Simulation summary

Compound & Space group & Functional & Result \\
\hline
In3ScAl2N6 & P31m, no. 157 & LDA & cell volume V (Z = 1) 157.0 Å³ \\
Ba2LuO4 & I4/mmm & r2SCAN & cell volume V 245.1 Å³; number of formula units Z 2; volume per atom 17.51 Å³ \\
SrVO3F & P21/c & r2SCAN & cell volume V (24 atoms) 339.4 Å³ \\
tristrontium tungstate (Sr3WO6) & R-3c, no. 167 & r2SCAN & cell volume V (hexagonal axes, 60 atoms) 931.2 Å³ \\